r2SCAN+U gives SrMgCr(PO4)2 [P-1] a linear pressure coefficient of E_g of 6.4 meV/GPa, a calculated dE_g/d ln V of -0.54 eV, a calculated slope of the minimum direct gap vs. ln(V/V_0) of -0.54 eV, a logarithmic volume derivative of the magnetic moment of 0.08 and an incompressibility K of 85.4 GPa.
r2SCAN with HSE06 band edges gives an O vacancy in C-type Lu2Si2O7 (Wyckoff 2c, x = 0, y = 0, z = 0.5) (remark: further charges may be stable) a transition level (0/2+) above E_v of 3.87 eV and a transition level (0/2+) below E_c of 2.67 eV.
DFT-r2SCAN predicts that hexagonal Cu4Zr3Ge2 [P-62m] has a (1/ρ)(dρ/dT) at room temperature of 0.36 % per K, an electrical resistivity at 77 K of 12 micro-ohm cm, a 8 nm wire resistivity at room temperature along the best of three axes of 100 micro-ohm cm, an electronic mean free path λ at room temperature weighted by contribution to the current of 5.3 nm, a τ_Drude (300 K) of 14 fs and an electronic part of the thermal conductivity at room temperature derived from the electrical resistivity via the W–F law of 9.5 W/m·K.
DFT-r2SCAN gives orthorhombic Ga8Ag3Sr3 [Immm] a C44 of 43.9 GPa, a C55 of 28.8 GPa and a C66 of 53.4 GPa.
DFT-r2SCAN gives Au2Zn2Sn [P4/mbm] a small-sphere absorption in water over the 400–700 nm range of 8.1 μm²/μm³ and a small-sphere absorption in water over the 700–1350 nm range of 1.9 μm²/μm³.
DFT-r2SCAN predicts that Ba2In3Ge2 [C2/m] has a density of electronic states at ε_F of 0.38 per eV per atom.
r2SCAN+rVV10 predicts that triclinic C15H18N2O [P1] has a m_h* along a of 1.9 m₀.
DFT-r2SCAN predicts that monoclinic Al5Rh2Ti [Cm] ([001] axis strained uniaxially by -1.6%) has a DOS within ~0.2 eV of E_F of 0.472 states/eV per atom, a strain energy per atom of 1.945 meV/atom and a uniaxial stress (+ tensile, − compressive) of -2.692 GPa.
r2SCAN+rVV10 shifted to the HSE06 gap predicts that C4H8ClN [P21/c] has a long-wavelength refractive index of 1.61, an electronic contribution to the dielectric constant of 2.61, a n(589 nm) of 1.63, a birefringence in the long-wavelength limit of 0.194, a 589 nm birefringence of 0.209 and a V-number of 46.
DFT-r2SCAN gives a neutral Al-on-P antisite in hexagonal Al2SrP2 [P63/mmc] (40-site supercell) a mean radial displacement of the defect's first coordination shell (positive outward) of 0.191 Å and a largest host-atom relaxation distance of 0.203 Å.
DFT-r2SCAN predicts that orthorhombic Mg2SrO3 [Immm] (at 600 kelvin) has a median free path of the heat carriers of 3.5 nm, a κ-weighted median phonon speed of 3.8 km s⁻¹ and a thermal-conductivity-weighted median phonon lifetime of 1.1 ps.
DFT-r2SCAN gives monoclinic Cr2Ag2SbS6 [C2/m] a vibrational free energy at 50 K of 39 meV/atom, a vibrational free energy at 100 K of 35 meV/atom, a vibrational free energy at 200 K of 17 meV/atom, a vibrational free energy at 298 K of -10 meV/atom, a vibrational free energy at 600 K of -136 meV/atom and a vibrational free energy at 1000 K of -360 meV/atom.
r2SCAN+rVV10 gives orthorhombic PbHgNa2(100) surface [Cmcm] an electron work function of 2.5 eV.
DFT-r2SCAN predicts that monoclinic Pt3IrNi4 [C2/m] has a saturation magnetization of 0.61 T and a spin polarization ratio at the Fermi level of -51 %.
DFT-PBEsol gives monoclinic Au9Ti [C2/m] a calculated bandgap of 0.0 eV.
r2SCAN with HSE06 band edges predicts that an I vacancy in laurionite-type PbOHI has a donor level (0/+) above E_v of 2.81 eV and a donor level (0/+) below E_c of 0.87 eV.